First-principles data

Formula  Space group  Method  Result
intermetallic Ti3Ta2Nb3  Immm, orthorhombic  DFT (r2SCAN)  principal component of the electric field gradient at the tantalum site 9.84 ×10²¹ V/m²; EFG asymmetry parameter η at the Ta site 0.32; absolute value of the nuclear quadrupole coupling constant of tantalum 754 MHz; highest Ta NQR frequency 160 MHz
K2AlH4F  P4/mmm, tetragonal  DFT (r2SCAN)  principal component of the electric field gradient at the fluorine site 9.46 ×10²¹ V/m²; EFG asymmetry parameter η at the F site 0.00
C14H16CdN10O8  P-1  r2SCAN+rVV10  principal component of the electric field gradient at the cadmium site 6.98 ×10²¹ V/m²; EFG asymmetry parameter η at the Cd site 0.83
Sn3AsSe2  I4/mmm, tetragonal  r2SCAN+rVV10  principal component of the electric field gradient at the arsenic site -6.39 ×10²¹ V/m²; EFG asymmetry parameter η at the As site 0.00; absolute value of the nuclear quadrupole coupling constant of arsenic 48.1 MHz; highest As NQR frequency 24.0 MHz; principal component of the electric field gradient at the selenium site -2.94 ×10²¹ V/m²; EFG asymmetry parameter η at the Se site 0.00
intermetallic CrCo3Ni2  C2/m, monoclinic  DFT (r2SCAN)  principal component of the electric field gradient at the chromium site -0.57 ×10²¹ V/m²; EFG asymmetry parameter η at the Cr site 0.59; absolute value of the nuclear quadrupole coupling constant of chromium 2.08 MHz; highest Cr NQR frequency 1.10 MHz
intermetallic RhAuZn  P6_3/mmc, hexagonal  DFT (r2SCAN)  principal component of the electric field gradient at the rhodium site 1.77 ×10²¹ V/m²; EFG asymmetry parameter η at the Rh site 0.00; principal component of the electric field gradient at the zinc site 1.02 ×10²¹ V/m²; EFG asymmetry parameter η at the Zn site 0.00; absolute value of the nuclear quadrupole coupling constant of zinc 3.02 MHz; highest Zn NQR frequency 0.906 MHz
GaRh2O6 (gallium rhodium oxide)  P4_2/mnm, tetragonal  DFT (r2SCAN)  principal component of the electric field gradient at the gallium site 3.24 ×10²¹ V/m²; EFG asymmetry parameter η at the Ga site 0.15; absolute value of the nuclear quadrupole coupling constant of gallium 13.4 MHz; highest Ga NQR frequency 6.72 MHz; principal component of the electric field gradient at the rhodium site -9.03 ×10²¹ V/m²; EFG asymmetry parameter η at the Rh site 0.90
MgRu6P4  P-6m2  DFT (r2SCAN)  principal component of the electric field gradient at the magnesium site -0.11 ×10²¹ V/m²; EFG asymmetry parameter η at the Mg site 0.00; absolute value of the nuclear quadrupole coupling constant of magnesium 0.547 MHz; highest Mg NQR frequency 0.164 MHz
CaZn3O4 (calcium zinc oxide)  Cm, monoclinic  DFT (r2SCAN)  principal component of the electric field gradient at the calcium site -2.07 ×10²¹ V/m²; EFG asymmetry parameter η at the Ca site 0.27; absolute value of the nuclear quadrupole coupling constant of calcium 2.04 MHz; highest Ca NQR frequency 0.434 MHz
ScPoI  Pmmn, orthorhombic  r2SCAN+rVV10  principal component of the electric field gradient at the iodine site -18.6 ×10²¹ V/m²; EFG asymmetry parameter η at the I site 0.18; absolute value of the nuclear quadrupole coupling constant of iodine 309 MHz; highest I NQR frequency 92.2 MHz
Ba2EuBiO6 (barium europium bismuth oxide)  P-1, triclinic  DFT (r2SCAN)  principal component of the electric field gradient at the barium site 4.77 ×10²¹ V/m²; EFG asymmetry parameter η at the Ba site 0.17; absolute value of the nuclear quadrupole coupling constant of barium 27.2 MHz; highest Ba NQR frequency 13.7 MHz; principal component of the electric field gradient at the bismuth site 0.71 ×10²¹ V/m²; EFG asymmetry parameter η at the Bi site 0.41
MgMn2(BO3)2  R-3  r2SCAN+U  principal component of the electric field gradient at the magnesium site -0.61 ×10²¹ V/m²; EFG asymmetry parameter η at the Mg site 0.00; absolute value of the nuclear quadrupole coupling constant of magnesium 2.93 MHz; highest Mg NQR frequency 0.880 MHz; principal component of the electric field gradient at the manganese site 1.70 ×10²¹ V/m²; EFG asymmetry parameter η at the Mn site 0.00
Hf3CrAl3Ge2 (hafnium chromium aluminum germanide)  P-62m, hexagonal  DFT (r2SCAN)  principal component of the electric field gradient at the germanium site -4.25 ×10²¹ V/m²; EFG asymmetry parameter η at the Ge site 0.00; absolute value of the nuclear quadrupole coupling constant of germanium 20.1 MHz; highest Ge NQR frequency 3.36 MHz
LaYSe3 (lanthanum yttrium selenide)  Pnma, orthorhombic  r2SCAN+rVV10  principal component of the electric field gradient at the lanthanum site -7.43 ×10²¹ V/m²; EFG asymmetry parameter η at the La site 0.21; absolute value of the nuclear quadrupole coupling constant of lanthanum 37.0 MHz; highest La NQR frequency 7.89 MHz; principal component of the electric field gradient at the yttrium site -2.59 ×10²¹ V/m²; EFG asymmetry parameter η at the Y site 0.82
intermetallic CrFe2Pt9  P4/mmm, tetragonal  DFT (r2SCAN)  principal component of the electric field gradient at the chromium site -1.23 ×10²¹ V/m²; EFG asymmetry parameter η at the Cr site 0.00; absolute value of the nuclear quadrupole coupling constant of chromium 4.45 MHz; highest Cr NQR frequency 2.23 MHz; principal component of the electric field gradient at the iron site -0.82 ×10²¹ V/m²; EFG asymmetry parameter η at the Fe site 0.00
C6H16Br4CuN2  P-1, triclinic  r2SCAN+rVV10  principal component of the electric field gradient at the copper site -13.5 ×10²¹ V/m²; EFG asymmetry parameter η at the Cu site 0.01; absolute value of the nuclear quadrupole coupling constant of copper 71.6 MHz; highest Cu NQR frequency 35.8 MHz